Q: What does r2SCAN+D3 give for amorphous Si13Ga12Sb7Se68 (remark: a learned potential made the glass)?
A: The energy of formation (E_form) is -0.351 eV atom⁻¹.

Task: estimate the r2SCAN meta-GGA result for amorphous Si69Sr31 oxynitride with 35% N (remark: a learned potential made the glass).
Answer: energy of formation (E_form) -2.351 eV atom⁻¹

Task: estimate the r2SCAN meta-GGA result for amorphous Si90Sr10 oxynitride with 17% N (remark: a learned potential made the glass).
Answer: energy of formation (E_form) -2.584 eV atom⁻¹

Task: estimate the r2SCAN+D3 result for amorphous Si16As13Se71 (remark: a learned potential made the glass).
Answer: energy of formation (E_form) -0.191 eV atom⁻¹

Q: What does r2SCAN meta-GGA give for amorphous Mg0.4Si0.36La0.24O0.969N0.341 (remark: a learned potential made the glass)?
A: The energy of formation (E_form) is -2.591 eV atom⁻¹.

Task: estimate the r2SCAN+D3 result for amorphous Ge36Si9Se55 (remark: a learned potential made the glass).
Answer: energy of formation (E_form) -0.206 eV atom⁻¹

Q: What does r2SCAN meta-GGA give for amorphous 96.9SiO2-3.1Y2O3 (mol%) (remark: a learned potential made the glass)?
A: The energy of formation (E_form) is -2.967 eV atom⁻¹.

Task: estimate the r2SCAN meta-GGA result for amorphous Si0.55Y0.23Sr0.22O0.921N0.496 (remark: a learned potential made the glass).
Answer: energy of formation (E_form) -2.545 eV atom⁻¹

Task: estimate the r2SCAN meta-GGA result for amorphous 48.4MgO-41.8SiO2-9.9Al2O3 (mol%) (remark: a learned potential made the glass).
Answer: energy of formation (E_form) -2.959 eV atom⁻¹

Task: estimate the r2SCAN meta-GGA result for amorphous 53MgO-47SiO2 (mol%) (remark: a learned potential made the glass).
Answer: energy of formation (E_form) -2.930 eV atom⁻¹

Q: What does r2SCAN meta-GGA give for amorphous 55Al2O3-45SiO2 (mol%) (remark: a learned potential made the glass)?
A: The energy of formation (E_form) is -3.044 eV atom⁻¹.

Q: What does r2SCAN+D3 give for amorphous Si19As7Se48.1Te25.9 (remark: a learned potential made the glass)?
A: The energy of formation (E_form) is -0.173 eV atom⁻¹.